Calculated properties

BaMg2Sb2 in P-3m1, Mg 2p core level, reference: magnesium, in space group 194; DFT (r2SCAN); binding energy from the valence band top 49.93 eV; binding energy shift 0.43 eV; initial state part of the shift -0.27 eV; screening part of the shift 0.69 eV
In3AlSb4 in P-43m, Sb(3d5/2) photoemission peak; hybrid DFT (HSE06); binding energy from the valence band top 524.67 eV
CuMoO4-III in P-1, O 1s core level; hybrid DFT (HSE06); binding energy from the valence band top 526.80 eV
Zn2InPN4 in Pmn21, P(2p) photoemission peak, reference: CoP, in space group 62; DFT (r2SCAN); binding energy from the valence band top 130.88 eV; binding energy shift 1.38 eV; initial state part of the shift -0.27 eV; screening part of the shift 1.65 eV
MgZnSe2 in P-4m2, Se(3d5/2) photoemission peak; hybrid DFT (HSE06); binding energy from the valence band top 52.11 eV
Ba2TaN3 in C2/c, N(1s) photoemission peak, reference: TiN, in space group 225; DFT (r2SCAN); binding energy from the valence band top 394.60 eV; binding energy shift -2.57 eV; initial state part of the shift -3.00 eV; screening part of the shift 0.43 eV
zinc-blende cadmium sulfide in F-43m, S(2p) photoemission peak, reference: 2H-TaS2, in space group 194; DFT (r2SCAN); binding energy from the valence band top 160.53 eV; binding energy shift -0.28 eV; initial state part of the shift -0.84 eV; screening part of the shift 0.55 eV
tetragonal magnesium orthotitanate, Mg(2p3/2) photoemission peak; hybrid DFT (HSE06); binding energy from the valence band top 46.44 eV
CZTS in I-4, S(2p3/2) photoemission peak; hybrid DFT (HSE06); binding energy from the valence band top 161.33 eV
La2SiO5 in P21/c, Si 2p core level, reference: silicon, in space group 227; DFT (r2SCAN); binding energy from the valence band top 98.88 eV; binding energy shift 0.09 eV; initial state part of the shift -1.85 eV; screening part of the shift 1.94 eV